We ran DFT (LDA) on the (11$\bar{2}$0) facet of AlGaP$_2$ (P3m1) (t$_{film}$ = 7.8 Å) and found that its surface electron affinity (EA) is 4.0 eV. When a freestanding sheet of InSe (180°-twisted bilayer with Se in the hollow position) is calculated with rev-vdW-DF2, the electron affinity (EA) is 5.0 eV. We ran LAK on a freestanding sheet of CuTe$_2$I and found that its electron affinity (EA) is 4.0 eV. We ran DFT-PBE on the (10$\bar{1}$0) facet of 4H-SiC (10.7-Å-thick slab passivated with hydrogen) and found that its surface electron affinity (EA) is 2.4 eV. When the (010) facet of sinoite (Si$_2$N$_2$O) (t$_{film}$ = 5.5 Å) is calculated with PBEsol+D3, the surface electron affinity (EA) is 3.9 eV. We ran DFT (LDA) on a freestanding sheet of Bi$_2$Te$_3$ (parallel bilayer, Te-on-Te stacking) and found that its electron affinity (EA) is 4.6 eV. When the (010) facet of In$_2$ScAlN$_4$ (Cm) (t$_{film}$ = 5.2 Å) is calculated with DFT-PBE, the surface electron affinity (EA) is 3.9 eV. Measurements on TiO2 (rutile, P42/mnm) find a surface electron affinity of 3.9 eV (approximate). When the (110) surface of rutile TiO2 (P42/mnm) (12.9 Å film) is calculated with DFT-PBE, the surface electron affinity (EA) is 5.4 eV. We ran DFT-PBEsol on the (001) facet of Ga$_2$Al$_2$SiO$_8$ (C2/m) (t$_{film}$ = 7.4 Å) and found that its surface electron affinity (EA) is 5.0 eV. We ran DFT-PBEsol on a freestanding sheet of Ga$_5$SbSe$_9$ (remark: doubtful) and found that its electron affinity (EA) is 4.6 eV. When a sheet of BiAsSeTe2 (R3m) (3 layers) is calculated with DFT (LDA) (remark: doubtful), the surface electron affinity (EA) is 4.8 eV. We ran hybrid DFT (HSE06) on the (11$\bar{2}$0) facet of wurtzite HgSe (t$_{film}$ = 8.7 Å) and found that its surface electron affinity (EA) is 4.5 eV. Measurements on SiO2 (amorphous) find a surface electron affinity of 0.9 eV (300 K, approximate). We ran DFT-PBEsol on the (0001) facet of α-quartz SiO$_2$ (P3$_2$21) (t$_{film}$ = 7.3 Å) and found that its surface electron affinity (EA) is 4.9 eV.